| Compound | Symmetry | Method | Result |
|---|---|---|---|
| HfCuAl5 | P4/mmm | DFT (r2SCAN) | conventional cell volume 114.8 Å³; number of atoms in the cell 7 |
| BaBe2Si2O7 | Pnma | DFT (r2SCAN) | unit cell volume 535.7 Å³; number of formula units Z 4 |
| LiCrMn3O8 | R3m, rhombohedral | PBE+U | unit cell volume (hexagonal axes) 428.6 Å³; number of formula units Z 3 |
| CaZn3SSe3 | P3m1, trigonal | DFT (r2SCAN) | cell volume (Z = 1) 196.1 Å³; volume per atom 24.51 Å³ |
| InGaB3Sb5 | Cm, monoclinic | DFT (r2SCAN) | cell volume V (20 atoms) 457.6 Å³; volume per atom 22.88 Å³ |
| krypton | Im-3m, cubic | r2SCAN+D3(BJ) | cell volume V (2 atoms) 94.98 Å³ |
| Rb4B4Se9S3 | P1, triclinic | PET-MAD-S 1.6+D3(BJ) (machine-learned potential) | cell volume 504.6 Å³; number of formula units Z 1; volume per atom 25.23 Å³ |
| ScPt6Cu | P4/mmm | BEEF-vdW | volume of the conventional unit cell 125.8 Å³; number of atoms in the cell 8 |
| ordered Li0.5Na0.5Al0.5Ga0.5S2 | I-4, tetragonal | DFT (PBEsol) | unit cell volume 340.5 Å³; number of atoms in the cell 16; volume per atom 21.28 Å³ |
| ordered In0.4Ga0.6P0.8Sb0.2 | R3m, rhombohedral | DFT (r2SCAN) | volume of the conventional unit cell (hexagonal axes) 723.0 Å³; number of atoms in the cell 30 |
| ReRu | P3m1, trigonal | PET-OMat-S (machine-learned potential) | unit cell volume (Z = 5) 144.1 Å³ |
| ordered Al0.5Ga0.5N | R-3m, rhombohedral | PET-OMat-S (machine-learned potential) | unit cell volume (hexagonal axes, 12 atoms) 108.9 Å³; volume per atom 9.074 Å³ |
| Ta2HfW3 | Cmmm, orthorhombic | DFT (r2SCAN) | unit cell volume 206.9 Å³; number of atoms in the cell 12 |
| lanthanum(III) oxide | P-3m1, trigonal | DFT (PBE) | unit cell volume 83.71 Å³; number of formula units Z 1; volume per atom 16.74 Å³ |
| antimony mononitride | P3m1, trigonal | r2SCAN+rVV10 | unit cell volume 36.80 Å³; number of atoms in the cell 2; volume per atom 18.40 Å³ |
| GaBP2 | P-6m2 | rev-vdW-DF2 | conventional cell volume 81.75 Å³; number of atoms in the cell 4 |